First-principles data

With LDA, we obtain for NbN in P6₃mc a unit cell volume of 50.70 Å³ and a number of atoms in the cell of 4. Calculations on L10 TiGa in P4/mmm with LDA yield a unit cell volume of 29.20 Å³ and a number of formula units Z of 1. Calculations on double perovskite NaLa₂TaO₆ with PBEsol yield a volume of the unit cell (20 atoms) of 274.0 Å³ and a volume per atom of 13.70 Å³. Calculations on ζ′-Au₅Sn with MACE-MPA-0 (machine-learned potential) yield a cell volume V (hexagonal axes, 18 atoms) of 342.2 Å³ and a volume per atom of 19.01 Å³. Calculations on InGa₅Se₆ in Cm with r2SCAN+D3(BJ) yield a unit cell volume of 607.7 Å³ and a number of formula units Z of 2. Calculations on Ni₃Sn₂Sb₂ in C2/m with PBEsol yield a unit cell volume of 248.8 Å³, a number of formula units Z of 2 and a volume per atom of 17.77 Å³. With r2SCAN, we obtain for Sc₂BaSnO₆ in R3 a volume of the unit cell (hexagonal axes) of 401.8 Å³ and a number of formula units Z of 3. Calculations on Cd₃GeS₄ in R3m with PBEsol yield a unit cell volume (hexagonal axes, 24 atoms) of 474.9 Å³ and a volume per atom of 19.79 Å³. Calculations on Lu7ScHf6N14 in R-3 with r2SCAN yield a conventional cell volume (hexagonal axes, Z = 3) of 1032 Å³ and a volume per atom of 12.28 Å³. With PBE, we obtain for LiRhPtBi in F4̄3m a cell volume V (Z = 4) of 272.3 Å³. With PBEsol, we obtain for MgTi₄N₅ in Immm a conventional cell volume of 187.2 Å³ and a number of atoms in the cell of 20. With r2SCAN, we obtain for CaMg₃Bi₂N₆ in P1 a unit-cell volume of 183.8 Å³ and a number of formula units Z of 1. Calculations on Ca₂Ga₅Sn in Cmcm with r2SCAN yield a unit cell volume (32 atoms) of 705.9 Å³. Calculations on Sn5Si3 in Amm2 with LDA yield a volume of the conventional unit cell of 438.9 Å³, a number of formula units Z of 2 and a volume per atom of 27.43 Å³. With r2SCAN, we obtain for TiTaMoAl5 in P4/mmm a unit cell volume of 125.7 Å³ and a number of atoms in the cell of 8. Calculations on CuCr₂O₄ in Imma with PET-OMat-S (machine-learned potential) (remark: doubtful) yield a unit cell volume (28 atoms) of 301.9 Å³ and a volume per atom of 10.78 Å³.